Within r2SCAN+rVV10, ThSbNSe<sub>2</sub> in P4/nmm, No. 129 is found to have an E<sub>exf</sub> of 30.5 meV Å⁻², an exfoliation energy per atom of 50 meV atom⁻¹, a monolayer ionization potential of 4.87 eV and a depth of the monolayer conduction band minimum below the vacuum level of 4.74 eV.
Within r2SCAN+rVV10, Pt<sub>2</sub>Te<sub>3</sub>S in C2/m, No. 12 is found to have an E<sub>exf</sub> of 18.1 meV Å⁻², an exfoliation energy per atom of 77 meV atom⁻¹ and an exfoliation energy relative to a lower-energy bulk stacking of 20.1 meV Å⁻².
Within r2SCAN+rVV10, Mg4(CN2)3Cl2 in P-3m1 is found to have an E<sub>exf</sub> of 14.6 meV Å⁻².
CuNb2Se4 in P3m1 was studied in r2SCAN+rVV10, where its E<sub>exf</sub> equals 25.0 meV Å⁻², its exfoliation energy per atom equals 38 meV atom⁻¹, its exfoliation energy relative to a lower-energy bulk stacking equals 26.7 meV Å⁻², its Fermi-level DOS of the isolated layer equals 0.42 per eV per atom and its electrostatic potential step across the monolayer equals 0.12 eV.
Within r2SCAN+rVV10, lead sulfide in Pnma, No. 62 is found to have an E<sub>exf</sub> of 29.6 meV Å⁻², an exfoliation energy per atom of 132 meV atom⁻¹ and a monolayer ionization potential of 4.61 eV.